PET-MAD-S 1.6 (machine-learned potential) predicts that Li$_{2}$CuTaS$_{4}$ [Pc] has a cell volume of 330.1 Å³, a number of formula units Z of 2 and a volume per atom of 20.63 Å³.
r2SCAN+rVV10 gives AgTaO$_{3}$ [C2/m] a unit cell volume (40 atoms) of 556.0 Å³.
r2SCAN+rVV10 predicts that Sc4Zr9S24 [C2/m] has a volume of the conventional unit cell of 1683 Å³ and a number of formula units Z of 2.
PBE+D3(BJ) gives AgInCl4 [C2/m] a volume of the unit cell of 301.6 Å³ and a number of formula units Z of 2.
DFT (PBEsol) gives EuAl$_{4}$ [I4/mmm] a cell volume of 204.0 Å³, a number of atoms in the cell of 10 and a volume per atom of 20.40 Å³.
r2SCAN meta-GGA gives Rh2Te [I4/mmm] a unit cell volume of 108.5 Å³ and a number of atoms in the cell of 6.
r2SCAN meta-GGA gives NaPd$_{3}$H [Amm2] a volume of the conventional unit cell of 131.5 Å³, a number of formula units Z of 2 and a volume per atom of 13.15 Å³.
DFT (PBEsol) gives LuSc$_{3}$C$_{3}$ [R3c] a cell volume V (hexagonal axes) of 568.3 Å³ and a number of atoms in the cell of 42.